Calculated properties

SCAN+rVV10 predicts that Al3GaSe2S2 (Pm) has a hole effective mass (harmonic mean over directions) of 0.512 m_0.